First-principles data

With DFT-r2SCAN, we obtain for orthorhombic YCo5P3 (space group Pnma) a density of states at the Fermi level of 0.38 per eV per atom.
With DFT-r2SCAN, we obtain for Ti5Ta2Nb2 (space group P-1) a density of states at the Fermi level of 1.27 per eV per atom.
With DFT-r2SCAN, we obtain for Fe3Ni4Pt4 (space group Immm) a density of states at the Fermi level of 0.74 per eV per atom.
Calculations on Mg3Ni9GeC2 (space group P-3m1) with DFT-r2SCAN yield a density of states at the Fermi level of 0.27 per eV per atom.
With r2SCAN+rVV10, we obtain for monoclinic AgCd2GaSe2S2 (space group Pm) a density of states at the Fermi level of 0.044 per eV per atom.
With DFT-r2SCAN, we obtain for tetragonal Ta5Sb4 (space group I4/m) a density of states at the Fermi level of 0.39 per eV per atom.
Calculations on monoclinic La11Fe4Ge6 (space group C2/m) with DFT-r2SCAN yield a density of states at the Fermi level of 0.43 per eV per atom.
With DFT-r2SCAN, we obtain for AlB2-type CrB2 (space group P6/mmm) a density of states at the Fermi level of 0.37 per eV per atom.